When CoPbCs<sub>2</sub>Br<sub>6</sub> [C2/m] is calculated with r2SCAN+U+rVV10, the Co-projected spin moment magnitude from a calculation with spin-orbit coupling is 2.68 μB. When CdMgO<sub>2</sub> [R-3m] (T/K = 300) is calculated with r²SCAN, the frequency at which the normalised accumulated lattice thermal conductivity for 100 nm crystallites reaches 50% is 115 cm-1 and the frequency at which the normalised accumulated lattice thermal conductivity for 100 nm crystallites reaches 90% is 327 cm-1. When CaBa<sub>5</sub>(10-10) surface [P-62m] (film thickness 12.8 Å) is calculated with HSE12s, the computed bandgap energy is 0.00 eV. We ran r2SCAN+U on CuCr<sub>3</sub>P<sub>4</sub>O<sub>16</sub> [Pm] and found that its rms vibrational amplitude of P in the a direction at 298 K is 0.064 Å, its RMS atomic displacement (P, b axis, 298 K) is 0.062 Å, its P c-axis RMS displacement at 298 K is 0.057 Å, its rms vibrational amplitude of O in the a direction at 298 K is 0.077 Å, its RMS atomic displacement (O, b axis, 298 K) is 0.081 Å and its O c-axis RMS displacement at 298 K is 0.076 Å. We ran r²SCAN on CrMn3P4 [Pm] and found that its rigidity modulus is 73 GPa. We ran r²SCAN on Pt<sub>7</sub>ZrSi<sub>2</sub> [I4/mmm] and found that its volume is 15.8 A^3/atom. When Pb<sub>3</sub>Ba<sub>4</sub>O<sub>10</sub> [I4/mmm] is calculated with HSE06, the computed smallest valence-to-conduction band gap at the same k-point is 1.270 eV. When Zr<sub>3</sub>Sc<sub>13</sub> [Amm2] is calculated with r²SCAN, the net magnetization is 0.00 μ_B/atom.